Computed values

| Crystal | Symmetry | Theory | Result |
|---|---|---|---|
| Sc5Pt2Bi intermetallic | Cmcm, no. 63 | r²SCAN | E_form -0.94 eV/atom |
| hafnium zirconium palladium phosphide (HfZr2Pd4P4) | Pm, no. 6 | HSE | calculated Eg (with SOC) 0.00 eV |